With r2SCAN, we obtain for BaCa2Ag2In2 (space group R-3m) a mean Bader atomic volume of barium of 31.7 Å^3, a mean Bader atomic volume of calcium of 18.0 Å^3, a mean Bader atomic volume of silver of 33.6 Å^3 and a mean Bader atomic volume of indium of 41.9 Å^3.

Calculations on La2CuPN (space group P21/m) with r2SCAN yield a real part ε1 of the complex permittivity for 633 nm light of 5.4 and an Im(ε) at 633 nm of 7.6.

With r2SCAN+rVV10, we obtain for Ba4AsOTe (space group Cmcm) a DOS at the Fermi level of 0.58 per eV per atom.

Calculations on H2SO5 (space group Pbca) with r2SCAN+rVV10 yield a NN H–O separation of 0.99 angstrom, a NN S–O separation of 1.42 angstrom and an O–O nearest-neighbor distance of 1.45 angstrom.

With r2SCAN, we obtain for TmP5 (thulium pentaphosphide) (space group P21/m) a bulk modulus of 73 GPa.

Calculations on NaPuCl6 (space group Fm-3m) with r2SCAN+rVV10 yield a NN Pu–Cl separation of 2.51 angstrom and a NN Na–Cl separation of 2.76 angstrom.

Calculations on BaV2TeO8 (space group P21/c) with r2SCAN yield a K/G of 1.89, a longitudinal sound velocity of 3.91 km s⁻¹, a shear wave velocity of 2.18 km s⁻¹, a Debye-averaged speed of sound of 2.42 km s⁻¹, a Debye temperature θD of 292 K and a minimum phonon thermal conductivity of 0.75 W/(m K).

Calculations on electrons in CoP3 (space group Im-3) with HSE06 + spin-orbit coupling yield a S (900 K, doping 1e+18 cm⁻³) of 46 uV/K, a S (900 K, doping 1e+19 cm⁻³) of -32 uV/K, a S (900 K, doping 1e+20 cm⁻³) of -270 uV/K and a S (900 K, doping 1e+21 cm⁻³) of -152 uV/K.